Simulation summary

- Al3Mn (space group P42/mnm, tetragonal), (100) face, 6.2 Å film: HSE06 hybrid DFT (remark: doubtful: it includes the strain energy of another functional's geometry) surface energy σ 1.1 J/m2
- Al2HgS3 (space group P-3m1, trigonal), (0001) face, another cut: r2SCAN meta-GGA surface energy σ 0.2 J/m2
- Ru2Ta (space group Pnma, orthorhombic), (112) face: r2SCAN meta-GGA surface energy σ 3.0 J/m2
- IrSc7La8O24 (space group P-1, triclinic), (1-10) face: r2SCAN meta-GGA surface energy σ 1.3 J/m2
- Sr2Cd6In (space group P-3m1), (10-10) surface: r2SCAN meta-GGA surface energy σ 0.6 J/m2
- BaNi2Zn9 (space group I41/amd), (321) surface, no spin: r2SCAN meta-GGA surface energy σ 1.1 J/m2
- Cu2MnIn (space group Fm-3m), (110) surface, ending in Cu2MnIn over Cu2MnIn: r2SCAN meta-GGA surface energy σ 1.2 J/m2
- Nb2Ti (space group Cmcm, orthorhombic), (061) face: DFT (PBEsol) surface energy σ 2.3 J/m2
- thortveitite-type Sc2Si2O7, (111) face: r2SCAN meta-GGA surface energy σ 1.2 J/m2
- BaLaAlHfO6 (space group F-43m), (311) surface: r2SCAN meta-GGA surface energy σ 1.4 J/m2
- 6-MnP4, (001) face, P-terminated, with P and Mn beneath: r2SCAN meta-GGA surface energy σ 1.0 J/m2
- Zr2Pt3Si4 (space group Cmce), (110) surface, 5.1 Å film: SevenNet-l3i5 (machine-learned potential) surface energy σ 1.3 J/m2
- ordered Ge0.5Si0.5 (space group R-3m, rhombohedral), (01-12) face: r2SCAN meta-GGA surface energy σ 1.3 J/m2
- Au4TiMg (space group Cmmm, orthorhombic), (010) face, 8.6 Å film: DFT (PBEsol) surface energy σ 1.8 J/m2
- scheelite-type BaWO4 (space group I41/a), (114) surface: r2SCAN meta-GGA surface energy σ 0.6 J/m2
- Ti4N5 (space group I4/m, tetragonal), (101) face, N-terminated, with Ti, N and Ti beneath: r2SCAN meta-GGA surface energy σ 1.7 J/m2